First-principles data

At the DFT (PBEsol) level, Ge<sub>2</sub>TiV<sub>2</sub> in P4/mbm shows a conventional cell volume (10 atoms) of 142.4 Å³ and a volume per atom of 14.24 Å³.

At the DFT (PBEsol) level, CZn<sub>2</sub> in P6<sub>3</sub>/mmc shows a conventional cell volume (6 atoms) of 82.17 Å³.

At the DFT-LDA level, AlAs<sub>4</sub>GaIn<sub>2</sub> in P-42m shows a unit cell volume of 198.4 Å³ and a number of formula units Z of 1.

At the DFT (PBEsol) level, Fe in Fm-3m (remark: doubtful) shows a unit cell volume of 39.42 Å³ and a number of atoms in the cell of 4.

At the r²SCAN+D3(BJ)-ATM level, B1 CTa shows a volume of the conventional unit cell of 88.36 Å³ and a number of atoms in the cell of 8.

At the DFT (PBEsol) level, Ba<sub>2</sub>MoO<sub>6</sub>Pb in I4/m shows a conventional cell volume (Z = 2) of 313.4 Å³ and a volume per atom of 15.67 Å³.

At the r2SCAN meta-GGA level, Li<sub>2</sub>S<sub>6</sub>Ti<sub>2</sub>U in C2/m shows a conventional cell volume of 427.0 Å³, a number of atoms in the cell of 22 and a volume per atom of 19.41 Å³.

At the r²SCAN+D4 level, S<sub>11</sub>Ta<sub>2</sub>Tl<sub>4</sub> in P-1 shows a cell volume of 891.5 Å³ and a number of formula units Z of 2.